Compound & Space group & Case & Functional & ε(+/-) − E$_v$ [eV] & E$_c$ − ε(+/-) [eV] \\
\hline
tin hexaselenohypodiphosphate & P2$_1$/c, no. 14 & substitutional Br impurity at the Se site (Br$_{\mathrm{Se}}$), crystallographic site 4e, x/a = 0.1, y/b = 0.19, z/c = 0.94 & DD-RSH-CAM & 1.12 & 0.61 \\